compound  symmetry  system  method  result
Te2SbAsCl2  Cm  cell parameters taken from Te2BiAsCl2  GLLB-SC  calculated minimum vertical band gap 1.260 eV
V4Cr  R-3m  -  r2SCAN  length of lattice vector a 4.152 angstrom; c lattice constant 12.87 angstrom